Calculations on CaCrO4(110) covered by CaTe(100) with r²SCAN+rVV10 yield an ideal work of separation (W_sep) of 0.554 J/m², a shortest interatomic distance across the interface of 2.31 Å and an interface dipole of -0.445 eV.
Calculations on RuAl(110) on top of polar orthorhombic hafnia-structured HfO2(110) with r²SCAN+rVV10 (remark: this method failed a lab check: a work of adhesion's change between two substrates) yield a separation work of 1.86 J/m², a work of adhesion Wad (at most 2γ_metal) of 1.86 J/m² and a wetting angle θ of 108 deg.
With r²SCAN+rVV10, we obtain for YF3(010) covered by Zn2SnO4(100) [spinel (110)] an ideal work of separation (W_sep) of 1.19 J/m², a shortest interatomic distance across the interface of 1.98 Å and an interface dipole of 0.61 eV.
Calculations on P31c Ge3N4(10-10) on Fd-3m CoAl2O4(110) with r²SCAN+rVV10 yield an ideal work of separation (W_sep) of 2.41 J/m², a shortest interatomic distance across the interface of 1.74 Å and an interface dipole of 0.200 eV.
Calculations on Pm-3m PdCu3(100) on R-3m LaCuO2(01-12) with r²SCAN+rVV10 (remark: this method failed a lab check: work of separation) yield an ideal work of separation (W_sep) of 1.31 J/m².
Calculations on RbI(100) covered by Pt(100) with r²SCAN+rVV10 (remark: this method failed a lab check: work of separation) yield an ideal work of separation (W_sep) of 0.78 J/m².
Calculations on P4/nmm TaMoN(001) on Im-3m Mo(100), fit 4 with r²SCAN+rVV10 yield an ideal work of separation (W_sep) of 3.18 J/m², a shortest interatomic distance across the interface of 2.14 Å and a junction contact potential of -1.02 eV.
With r²SCAN+rVV10, we obtain for C2/m Pt3Si(10-1) on Pnnm FeAs2(010) (remark: this method failed a lab check: work of separation) an ideal work of separation (W_sep) of 1.86 J/m².
With r²SCAN+rVV10, we obtain for Cu2ZnSiTe4(110) covered by Na2Se(110) an ideal work of separation (W_sep) of 0.68 J/m², a shortest interatomic distance across the interface of 2.29 Å and an interface dipole of -0.65 eV.
Calculations on P6/mmm NdGa2(10-12) on Fm-3m LiF(100) with r²SCAN+rVV10 (remark: this method failed a lab check: work of separation) yield an ideal work of separation (W_sep) of 0.481 J/m².
Calculations on hexagonal GaN(11-20) covered by LaRu2(100) with r²SCAN+rVV10 (remark: this method failed a lab check: work of separation) yield an ideal work of separation (W_sep) of 2.88 J/m².
Calculations on Ge2ON2(010) covered by AlF3(01-12) with r²SCAN+rVV10 yield an ideal work of separation (W_sep) of 1.46 J/m², a shortest interatomic distance across the interface of 1.79 Å and an interface dipole of 2.08 eV.
Calculations on La(111) on top of Ti2N(111) with r²SCAN+rVV10 yield a separation work of 2.15 J/m², a work of adhesion Wad (at most 2γ_metal) of 1.70 J/m², a wetting angle θ of 0 deg and an interfacial distance of 2.54 Å.
Calculations on AuI(001) covered by InGaZnO4(11-20) with r²SCAN+rVV10 yield an ideal work of separation (W_sep) of 0.31 J/m², a shortest interatomic distance across the interface of 3.00 Å and an interface dipole of 0.28 eV.
With r²SCAN+rVV10, we obtain for K3Bi(0001) covered by ZnTe(110) an ideal work of separation (W_sep) of 0.18 J/m² and a shortest interatomic distance across the interface of 3.34 Å.
With r²SCAN+rVV10, we obtain for Al(111) on top of WSi-terminated W5Si3(110) (remark: this method failed its lab check) a separation work of 3.37 J/m², a work of adhesion Wad (at most 2γ_metal) of 2.06 J/m² and a wetting angle θ of 0 deg.
With r²SCAN+rVV10, we obtain for Ge(100) covered by TmOI(001) an ideal work of separation (W_sep) of 0.339 J/m², a shortest interatomic distance across the interface of 3.85 Å and an interface dipole of -0.134 eV.
Calculations on R-3m RbHoO2(0001) on Pnma GeSe(100) with r²SCAN+rVV10 yield an ideal work of separation (W_sep) of 0.270 J/m², a shortest interatomic distance across the interface of 3.63 Å and an interface dipole of -2.44 eV.
Calculations on Pt(001) on top of TiAl-terminated Ti3AlN(001) with r²SCAN+rVV10 (remark: this method failed its lab check) yield a separation work of 5.28 J/m², a work of adhesion Wad (at most 2γ_metal) of 5.00 J/m² and a wetting angle θ of 0 deg.
Calculations on ZnV2O6(201) covered by MgS(100) with r²SCAN+rVV10 yield an ideal work of separation (W_sep) of 0.37 J/m², a shortest interatomic distance across the interface of 2.07 Å and an interface dipole of -0.51 eV.
Calculations on Pd2Si(11-21) covered by Ru(0001) with r²SCAN+rVV10 yield an ideal work of separation (W_sep) of 4.19 J/m², a shortest interatomic distance across the interface of 2.38 Å and a junction contact potential of -0.0749 eV.
Calculations on Pm-3m ScAl3(100) on F-43m AlSb(100) with r²SCAN+rVV10 (remark: this method failed a lab check: work of separation) yield an ideal work of separation (W_sep) of 1.33 J/m².
Calculations on I-4 Ti3Ge(100) on Pmc21 AlInN2(010) [wurtzite (10-10)] with r²SCAN+rVV10 (remark: this method failed a lab check: work of separation) yield an ideal work of separation (W_sep) of 3.38 J/m².
With r²SCAN+rVV10, we obtain for TiC(100) covered by Pd7Se2(10-1) an ideal work of separation (W_sep) of 2.49 J/m², a shortest interatomic distance across the interface of 2.03 Å and a junction contact potential of 0.396 eV.